{"compound": "AgZnSb", "space_group": "Aem2, orthorhombic", "method": "DFT-r2SCAN", "field gradient Vzz (Ag) [×10²¹ V/m²]": 13.3, "field gradient's asymmetry (Ag)": 0.17, "field gradient Vzz (Zn) [×10²¹ V/m²]": -4.38, "field gradient's asymmetry (Zn)": 0.48, "quadrupole coupling size (Zn) [MHz]": 12.9, "highest NQR line (Zn) [MHz]": 3.73}
{"compound": "a-O66.67Zr33.33", "system": "Se_O defect, site-averaged", "method": "DFT-HSE06", "remark": "this method failed its lab check; a learned potential made the glass; only 3 of 6 sites gave a value", "effective correlation energy U (charge 0) [eV]": 2.60}